{"formula": "FrCoCl3", "sg": "P63/mmc, No. 194", "xc": "r²SCAN+U+rVV10", "field gradient Vzz (Fr) [×10²¹ V/m²]": 8.25, "field gradient's asymmetry (Fr)": 0.00, "field gradient Vzz (Co) [×10²¹ V/m²]": 8.47, "field gradient's asymmetry (Co)": 0.00, "quadrupole coupling size (Co) [MHz]": 86.0, "highest NQR line (Co) [MHz]": 18.4}
{"formula": "KH2F4", "sg": "P-1", "xc": "r²SCAN+rVV10", "field gradient Vzz (K) [×10²¹ V/m²]": -0.51, "field gradient's asymmetry (K)": 0.55, "quadrupole coupling size (K) [MHz]": 0.750, "highest NQR line (K) [MHz]": 0.394}
{"formula": "Y6Ge2PSe3", "sg": "C2/m, No. 12", "xc": "r2SCAN meta-GGA", "field gradient Vzz (Ge) [×10²¹ V/m²]": 0.62, "field gradient's asymmetry (Ge)": 0.58, "quadrupole coupling size (Ge) [MHz]": 2.93, "highest NQR line (Ge) [MHz]": 0.475, "field gradient Vzz (P) [×10²¹ V/m²]": -0.67, "field gradient's asymmetry (P)": 0.92}
{"formula": "Ba2CoReO6", "sg": "Fm-3m, No. 225", "xc": "r²SCAN+U", "field gradient Vzz (Ba) [×10²¹ V/m²]": -1.96, "field gradient's asymmetry (Ba)": 0.00, "quadrupole coupling size (Ba) [MHz]": 11.2, "highest NQR line (Ba) [MHz]": 5.60, "field gradient Vzz (Co) [×10²¹ V/m²]": 8.82, "field gradient's asymmetry (Co)": 0.00}
{"formula": "KAuSe2", "sg": "P4/mbm, No. 127", "xc": "r²SCAN+rVV10", "field gradient Vzz (K) [×10²¹ V/m²]": 0.51, "field gradient's asymmetry (K)": 0.00, "quadrupole coupling size (K) [MHz]": 0.743, "highest NQR line (K) [MHz]": 0.371, "field gradient Vzz (Se) [×10²¹ V/m²]": -38.2, "field gradient's asymmetry (Se)": 0.06}
{"formula": "LaCo2", "sg": "P6/mmm, No. 191", "xc": "r2SCAN meta-GGA", "field gradient Vzz (La) [×10²¹ V/m²]": -10.1, "field gradient's asymmetry (La)": 0.00, "quadrupole coupling size (La) [MHz]": 50.3, "highest NQR line (La) [MHz]": 10.8, "field gradient Vzz (Co) [×10²¹ V/m²]": 3.49, "field gradient's asymmetry (Co)": 0.00}
{"formula": "Ti2Ni3Rh3", "sg": "Pmmm", "xc": "r2SCAN meta-GGA", "field gradient Vzz (Ti) [×10²¹ V/m²]": 0.58, "field gradient's asymmetry (Ti)": 0.66, "quadrupole coupling size (Ti) [MHz]": 3.45, "highest NQR line (Ti) [MHz]": 0.706}
{"formula": "La2Rh4CuSb3", "sg": "P-4m2, No. 115", "xc": "r2SCAN meta-GGA", "field gradient Vzz (La) [×10²¹ V/m²]": 2.48, "field gradient's asymmetry (La)": 0.85, "quadrupole coupling size (La) [MHz]": 12.4, "highest NQR line (La) [MHz]": 2.44, "field gradient Vzz (Cu) [×10²¹ V/m²]": 1.19, "field gradient's asymmetry (Cu)": 0.00}
{"formula": "ScNi8In3", "sg": "P3m1, No. 156", "xc": "r2SCAN meta-GGA", "field gradient Vzz (Sc) [×10²¹ V/m²]": -0.78, "field gradient's asymmetry (Sc)": 0.00, "quadrupole coupling size (Sc) [MHz]": 4.15, "highest NQR line (Sc) [MHz]": 0.890}
{"formula": "copper bismuth oxide", "sg": "P4/ncc, No. 130", "xc": "r2SCAN meta-GGA", "field gradient Vzz (Bi) [×10²¹ V/m²]": -57.1, "field gradient's asymmetry (Bi)": 0.42, "quadrupole coupling size (Bi) [MHz]": 583, "highest NQR line (Bi) [MHz]": 95.7, "field gradient Vzz (Cu) [×10²¹ V/m²]": -2.72, "field gradient's asymmetry (Cu)": 0.00}
{"formula": "K2TlNi3F12", "sg": "R-3m, No. 166", "xc": "r²SCAN+U", "field gradient Vzz (Ni) [×10²¹ V/m²]": -2.32, "quadrupole coupling size (Ni) [MHz]": 9.10, "highest NQR line (Ni) [MHz]": 4.64}
{"formula": "lithium nickel oxide", "sg": "C2/m, No. 12", "xc": "r²SCAN+U", "field gradient Vzz (Li) [×10²¹ V/m²]": -0.054, "field gradient's asymmetry (Li)": 0.06, "quadrupole coupling size (Li) [MHz]": 0.052, "highest NQR line (Li) [MHz]": 0.026, "field gradient Vzz (Ni) [×10²¹ V/m²]": -4.93, "field gradient's asymmetry (Ni)": 0.22}
{"formula": "Hf2ZrGeO8", "sg": "I-42m, No. 121", "xc": "r2SCAN meta-GGA", "field gradient Vzz (Hf) [×10²¹ V/m²]": 25.4, "field gradient's asymmetry (Hf)": 0.00, "quadrupole coupling size (Hf) [MHz]": 2070, "highest NQR line (Hf) [MHz]": 444, "field gradient Vzz (Zr) [×10²¹ V/m²]": -7.41, "field gradient's asymmetry (Zr)": 0.00}
{"formula": "Sr2Cu4Ga3Sn", "sg": "P-4m2", "xc": "r2SCAN meta-GGA", "field gradient Vzz (Sr) [×10²¹ V/m²]": 1.17, "field gradient's asymmetry (Sr)": 0.52, "quadrupole coupling size (Sr) [MHz]": 8.62, "highest NQR line (Sr) [MHz]": 1.40, "field gradient Vzz (Sn) [×10²¹ V/m²]": -14.5, "field gradient's asymmetry (Sn)": 0.00}
{"formula": "Hf2TiTaN", "sg": "P4/mmm, No. 123", "xc": "r2SCAN meta-GGA", "field gradient Vzz (Hf) [×10²¹ V/m²]": -20.1, "field gradient's asymmetry (Hf)": 0.01, "quadrupole coupling size (Hf) [MHz]": 1639, "highest NQR line (Hf) [MHz]": 351, "field gradient Vzz (Ti) [×10²¹ V/m²]": -7.53, "field gradient's asymmetry (Ti)": 0.00}
{"formula": "Ta3O7F", "sg": "Cmmm, No. 65", "xc": "r2SCAN meta-GGA", "field gradient Vzz (F) [×10²¹ V/m²]": 14.1, "field gradient's asymmetry (F)": 0.08}
{"formula": "C8H11Cl2O2PPd", "sg": "P-1, No. 2", "xc": "r²SCAN+rVV10", "field gradient Vzz (P) [×10²¹ V/m²]": -8.37, "field gradient's asymmetry (P)": 0.80}
{"formula": "EuFe2P2", "sg": "I4/mmm, No. 139", "xc": "r2SCAN meta-GGA", "field gradient Vzz (P) [×10²¹ V/m²]": 1.31, "field gradient's asymmetry (P)": 0.95}
{"formula": "lithium tetrachloroaurate", "sg": "C2/c, No. 15", "xc": "r2SCAN meta-GGA", "field gradient Vzz (Li) [×10²¹ V/m²]": -0.055, "quadrupole coupling size (Li) [MHz]": 0.053, "highest NQR line (Li) [MHz]": 0.027}
{"formula": "V3GaCN", "sg": "P-3m1, No. 164", "xc": "r2SCAN meta-GGA", "field gradient Vzz (N) [×10²¹ V/m²]": 0.13, "field gradient's asymmetry (N)": 0.74, "quadrupole coupling size (N) [MHz]": 0.065, "highest NQR line (N) [MHz]": 0.061}
{"formula": "Ta2OTe4Br10", "sg": "P-1", "xc": "r²SCAN+rVV10", "field gradient Vzz (Ta) [×10²¹ V/m²]": -17.0, "field gradient's asymmetry (Ta)": 0.54, "quadrupole coupling size (Ta) [MHz]": 1305, "highest NQR line (Ta) [MHz]": 271, "field gradient Vzz (O) [×10²¹ V/m²]": 1.44, "field gradient's asymmetry (O)": 0.56}
{"formula": "BiHfIrO6", "sg": "P-31c", "xc": "r2SCAN meta-GGA", "field gradient Vzz (Bi) [×10²¹ V/m²]": -8.91, "field gradient's asymmetry (Bi)": 0.00, "quadrupole coupling size (Bi) [MHz]": 91.0, "highest NQR line (Bi) [MHz]": 15.2, "field gradient's asymmetry (Hf)": 0.00}
{"formula": "MgHgI3", "sg": "C2/m, No. 12", "xc": "r²SCAN+rVV10", "field gradient Vzz (Mg) [×10²¹ V/m²]": 0.78, "field gradient's asymmetry (Mg)": 0.23, "quadrupole coupling size (Mg) [MHz]": 3.73, "highest NQR line (Mg) [MHz]": 1.11}
{"formula": "PtScTaO6", "sg": "P42nm, No. 102", "xc": "r2SCAN meta-GGA", "field gradient Vzz (Sc) [×10²¹ V/m²]": 2.39, "field gradient's asymmetry (Sc)": 0.02, "quadrupole coupling size (Sc) [MHz]": 12.7, "highest NQR line (Sc) [MHz]": 2.72, "field gradient Vzz (Ta) [×10²¹ V/m²]": -12.6, "field gradient's asymmetry (Ta)": 0.99}